Computed values

Compound; Space group; Method; Remark; Result
Ru2Sc3Li; P4/mmm; r2SCAN meta-GGA; -; "unit-cell volume 112.6 Å³; number of atoms in the cell 6"
germanium monoxide (GeO); Pmn21; r2SCAN+rVV10; -; conventional cell volume (Z = 2) 61.28 Å³
MnNiAg2O4; P2/m; r2SCAN+U; -; unit-cell volume (8 atoms) 94.24 Å³
SnU; Pm-3m; HSE03; -; "unit cell volume 53.18 Å³; number of atoms in the cell 2"
Nb3VO10; Pm; r2SCAN+D3(BJ); -; "volume of the unit cell 170.4 Å³; number of atoms in the cell 14; volume per atom 12.17 Å³"
FeK4Te3; Cc; r2SCAN meta-GGA; -; "volume of the conventional unit cell 1280 Å³; number of atoms in the cell 32"
MoWS6; Pmma; DFT (PBEsol); doubtful: it relaxed to a cell whose proportions differ from the given one's by over 8%; "unit cell volume 457.7 Å³; number of atoms in the cell 16"
FeTi2; Cmcm; r2SCAN meta-GGA; -; "cell volume V 172.7 Å³; number of atoms in the cell 12; volume per atom 14.39 Å³"
CdCu2SiS2Te2; C2; MACE-MPA-0 (machine-learned potential); -; "conventional cell volume 385.3 Å³; number of atoms in the cell 16; volume per atom 24.08 Å³"
KAgCu6O4; R-3m; DFT (PBEsol); -; "cell volume (hexagonal axes) 542.4 Å³; number of atoms in the cell 36; volume per atom 15.07 Å³"
Hf4Fe4Ir2Rh2Al3In; Fmm2; HSE12; -; "volume of the conventional unit cell 945.8 Å³; number of formula units Z 4"
rock salt europium monoxide; -; DFT (PBE); -; unit cell volume (8 atoms) 129.8 Å³
NbAl; P4/mmm; PET-OMat-S (machine-learned potential); -; unit cell volume (Z = 1) 33.98 Å³
NiFe2; Cmmm; vdW-DF2; -; cell volume V (Z = 4) 146.9 Å³
Sb16TeSe5; P2/m; rev-vdW-DF2; -; "unit cell volume 653.0 Å³; number of formula units Z 1"
In4CuAu2; R-3m; r2SCAN meta-GGA; -; "unit cell volume (hexagonal axes) 458.9 Å³; number of formula units Z 3"
ScNaGeO4; Pnma; r2SCAN meta-GGA; -; cell volume V (Z = 4) 371.6 Å³
Cd2SSe; P-4m2; SCAN; -; "conventional cell volume 107.3 Å³; number of atoms in the cell 4"
NbW2TiSi4; Pmm2; r2SCAN meta-GGA; -; "cell volume 119.4 Å³; number of atoms in the cell 8"
Ni3Mg2P; R-3m; MACE-MPA-0 (machine-learned potential); -; unit-cell volume (hexagonal axes, Z = 3) 231.7 Å³
Zn2CdS3; P3m1; vdW-DF-cx; -; "conventional cell volume 129.6 Å³; number of atoms in the cell 6"
cubic indium nitride; -; r2SCAN meta-GGA; -; "unit-cell volume 124.7 Å³; number of atoms in the cell 8"
alpha-cristobalite SiO2; P41212; r2SCAN0; -; "cell volume V (Z = 4) 172.6 Å³; volume per atom 14.38 Å³"
La5SbBi4; I4/m; r2SCAN meta-GGA; -; "conventional cell volume 731.2 Å³; number of atoms in the cell 20; volume per atom 36.56 Å³"
MnAs2O6; P-31m; RPBE; -; "cell volume (9 atoms) 102.3 Å³; volume per atom 11.37 Å³"
Fe2VNbSb2; P-4m2; PBEsol+U; -; "unit cell volume 97.22 Å³; number of formula units Z 1; volume per atom 16.20 Å³"
anti-CdI2-type tantalum hemicarbide; -; HSE06 hybrid DFT; -; "unit cell volume 41.21 Å³; number of atoms in the cell 3"
TiSc2N3; I4/mmm; r2SCAN meta-GGA; -; "volume of the conventional unit cell 127.9 Å³; number of atoms in the cell 12"
BiTl4O2F3; P4/nmm; r2SCAN+rVV10; -; volume of the conventional unit cell (Z = 2) 416.4 Å³
Li4S3OH4; Pm; r2SCAN meta-GGA; -; unit cell volume (Z = 1) 160.9 Å³
yttrium metaborate (YB3O6); C2; DFT (PBEsol); -; unit cell volume (20 atoms) 243.0 Å³
Cu3Pd2; I4/mmm; r2SCAN meta-GGA; -; "unit cell volume (10 atoms) 129.3 Å³; volume per atom 12.93 Å³"